Calculated properties

* P₃Rh (space group #204): r2SCAN Rh 4d partial density of states at the Fermi level per eV per Rh atom 0.073, P 3p partial density of states at the Fermi level per eV per P atom 0.022